Simulation summary

r2SCAN meta-GGA run on LiLuW₂O₈ in No. 13 finished: root-mean-square displacement of Li along one axis at 298 K = 0.144 angstrom, root-mean-square displacement of Lu along one axis at 298 K = 0.084 angstrom, root-mean-square displacement of W along one axis at 298 K = 0.072 angstrom, root-mean-square displacement of O along one axis at 298 K = 0.094 angstrom
r2SCAN+rVV10 run on AlGeSe in No. 166 finished: root-mean-square displacement of Al along one axis at 298 K = 0.108 angstrom, root-mean-square displacement of Ge along one axis at 298 K = 0.108 angstrom, root-mean-square displacement of Se along one axis at 298 K = 0.108 angstrom
r2SCAN meta-GGA run on Cd₂SnGeP₄ in No. 82 finished: root-mean-square displacement of Cd along one axis at 298 K = 0.115 angstrom, root-mean-square displacement of Sn along one axis at 298 K = 0.092 angstrom, root-mean-square displacement of Ge along one axis at 298 K = 0.088 angstrom, root-mean-square displacement of P along one axis at 298 K = 0.094 angstrom
r2SCAN+rVV10 run on Cs2Te5 in Cmcm finished: root-mean-square displacement of Cs along one axis at 298 K = 0.170 angstrom, root-mean-square displacement of Te along one axis at 298 K = 0.157 angstrom
r2SCAN+rVV10 run on MnAsS₄ in No. 12 finished: root-mean-square displacement of Mn along one axis at 298 K = 0.081 angstrom, root-mean-square displacement of As along one axis at 298 K = 0.091 angstrom, root-mean-square displacement of S along one axis at 298 K = 0.090 angstrom
r2SCAN+rVV10 run on BaAsF in Cmcm finished: root-mean-square displacement of Ba along one axis at 298 K = 0.102 angstrom, root-mean-square displacement of As along one axis at 298 K = 0.120 angstrom, root-mean-square displacement of F along one axis at 298 K = 0.115 angstrom
r2SCAN meta-GGA run on D024 HfPt₃ in No. 194 finished: root-mean-square displacement of Hf along one axis at 298 K = 0.059 angstrom, root-mean-square displacement of Pt along one axis at 298 K = 0.060 angstrom
r2SCAN meta-GGA run on Pr₂Tl in No. 59 finished: root-mean-square displacement of Pr along one axis at 298 K = 0.126 angstrom, root-mean-square displacement of Tl along one axis at 298 K = 0.117 angstrom
r2SCAN meta-GGA run on Ba₂InO₃F in No. 129 finished: root-mean-square displacement of Ba along one axis at 298 K = 0.092 angstrom, root-mean-square displacement of In along one axis at 298 K = 0.074 angstrom, root-mean-square displacement of O along one axis at 298 K = 0.115 angstrom, root-mean-square displacement of F along one axis at 298 K = 0.163 angstrom
r2SCAN+U run on MnIn(BO₃)₂ in No. 2 finished: root-mean-square displacement of Mn along one axis at 298 K = 0.062 angstrom, root-mean-square displacement of In along one axis at 298 K = 0.064 angstrom, root-mean-square displacement of B along one axis at 298 K = 0.068 angstrom, root-mean-square displacement of O along one axis at 298 K = 0.076 angstrom
r2SCAN meta-GGA run on NbGe2 in P6422 finished: root-mean-square displacement of Nb along one axis at 298 K = 0.057 angstrom, root-mean-square displacement of Ge along one axis at 298 K = 0.068 angstrom
r2SCAN meta-GGA run on La₂HfO₅ in No. 15 finished: root-mean-square displacement of La along one axis at 298 K = 0.074 angstrom, root-mean-square displacement of Hf along one axis at 298 K = 0.061 angstrom, root-mean-square displacement of O along one axis at 298 K = 0.089 angstrom
r2SCAN+rVV10 run on Ba₂TiS₄ in No. 62 finished: root-mean-square displacement of Ba along one axis at 298 K = 0.129 angstrom, root-mean-square displacement of Ti along one axis at 298 K = 0.095 angstrom, root-mean-square displacement of S along one axis at 298 K = 0.139 angstrom
r2SCAN+rVV10 run on Cd2SnSiAs4 in I-4 finished: root-mean-square displacement of Cd along one axis at 298 K = 0.130 angstrom, root-mean-square displacement of Sn along one axis at 298 K = 0.102 angstrom, root-mean-square displacement of Si along one axis at 298 K = 0.095 angstrom, root-mean-square displacement of As along one axis at 298 K = 0.104 angstrom
r2SCAN+rVV10 run on Ba₂FeSbS₅ in No. 62 finished: root-mean-square displacement of Ba along one axis at 298 K = 0.109 angstrom, root-mean-square displacement of Fe along one axis at 298 K = 0.101 angstrom, root-mean-square displacement of Sb along one axis at 298 K = 0.111 angstrom, root-mean-square displacement of S along one axis at 298 K = 0.112 angstrom
r2SCAN meta-GGA run on KAlAs₂O₇ in No. 2 finished: root-mean-square displacement of K along one axis at 298 K = 0.197 angstrom, root-mean-square displacement of Al along one axis at 298 K = 0.071 angstrom, root-mean-square displacement of As along one axis at 298 K = 0.069 angstrom, root-mean-square displacement of O along one axis at 298 K = 0.094 angstrom
r2SCAN meta-GGA run on Eu₂PdH₄ in No. 62 finished: root-mean-square displacement of Eu along one axis at 298 K = 0.103 angstrom, root-mean-square displacement of Pd along one axis at 298 K = 0.103 angstrom, root-mean-square displacement of H along one axis at 298 K = 0.197 angstrom
r2SCAN meta-GGA run on AgBi2O4 in P4/ncc finished: root-mean-square displacement of Ag along one axis at 298 K = 0.098 angstrom, root-mean-square displacement of Bi along one axis at 298 K = 0.108 angstrom, root-mean-square displacement of O along one axis at 298 K = 0.117 angstrom
r2SCAN meta-GGA run on zirconium nitride fluoride in No. 14 finished: root-mean-square displacement of Zr along one axis at 298 K = 0.059 angstrom, root-mean-square displacement of N along one axis at 298 K = 0.070 angstrom, root-mean-square displacement of F along one axis at 298 K = 0.103 angstrom
r2SCAN meta-GGA run on LaSbO4 in C2/c finished: root-mean-square displacement of La along one axis at 298 K = 0.068 angstrom, root-mean-square displacement of Sb along one axis at 298 K = 0.059 angstrom, root-mean-square displacement of O along one axis at 298 K = 0.081 angstrom
r2SCAN+U run on Ca₂Mn₃O₈ in No. 12 finished: root-mean-square displacement of Ca along one axis at 298 K = 0.073 angstrom, root-mean-square displacement of Mn along one axis at 298 K = 0.059 angstrom, root-mean-square displacement of O along one axis at 298 K = 0.074 angstrom
r2SCAN meta-GGA run on Sr₄Ir₆O₁₉ in No. 197 finished: root-mean-square displacement of Sr along one axis at 298 K = 0.104 angstrom, root-mean-square displacement of Ir along one axis at 298 K = 0.065 angstrom, root-mean-square displacement of O along one axis at 298 K = 0.091 angstrom
r2SCAN meta-GGA run on WRu₇ in No. 187 finished: root-mean-square displacement of W along one axis at 298 K = 0.049 angstrom, root-mean-square displacement of Ru along one axis at 298 K = 0.049 angstrom
r2SCAN meta-GGA run on NbAs in P-6m2 finished: root-mean-square displacement of Nb along one axis at 298 K = 0.055 angstrom, root-mean-square displacement of As along one axis at 298 K = 0.060 angstrom
r2SCAN+rVV10 run on strontium nitride iodide in No. 166 finished: root-mean-square displacement of Sr along one axis at 298 K = 0.093 angstrom, root-mean-square displacement of N along one axis at 298 K = 0.101 angstrom, root-mean-square displacement of I along one axis at 298 K = 0.103 angstrom
r2SCAN+rVV10 run on Cs₂NaLi₂I₅ in No. 12 finished: root-mean-square displacement of Cs along one axis at 298 K = 0.181 angstrom, root-mean-square displacement of Na along one axis at 298 K = 0.192 angstrom, root-mean-square displacement of Li along one axis at 298 K = 0.186 angstrom, root-mean-square displacement of I along one axis at 298 K = 0.174 angstrom
r2SCAN meta-GGA run on Fe2P-type dimanganese phosphide in No. 189 finished: root-mean-square displacement of Mn along one axis at 298 K = 0.070 angstrom, root-mean-square displacement of P along one axis at 298 K = 0.068 angstrom
r2SCAN meta-GGA run on IrSb₂ in No. 14 finished: root-mean-square displacement of Ir along one axis at 298 K = 0.057 angstrom, root-mean-square displacement of Sb along one axis at 298 K = 0.064 angstrom
r2SCAN+U run on hexagonal Cs₂NaFeF₆ in No. 166 finished: root-mean-square displacement of Cs along one axis at 298 K = 0.127 angstrom, root-mean-square displacement of Na along one axis at 298 K = 0.114 angstrom, root-mean-square displacement of Fe along one axis at 298 K = 0.095 angstrom, root-mean-square displacement of F along one axis at 298 K = 0.133 angstrom
r2SCAN+rVV10 run on BaPdS₂ in No. 63 finished: root-mean-square displacement of Ba along one axis at 298 K = 0.120 angstrom, root-mean-square displacement of Pd along one axis at 298 K = 0.100 angstrom, root-mean-square displacement of S along one axis at 298 K = 0.107 angstrom
r2SCAN meta-GGA run on corundum-type lutetium(III) sulfide finished: root-mean-square displacement of Lu along one axis at 298 K = 0.086 angstrom, root-mean-square displacement of S along one axis at 298 K = 0.093 angstrom
r2SCAN meta-GGA run on InGa₇As₈ in No. 216 finished: root-mean-square displacement of In along one axis at 298 K = 0.099 angstrom, root-mean-square displacement of Ga along one axis at 298 K = 0.094 angstrom, root-mean-square displacement of As along one axis at 298 K = 0.087 angstrom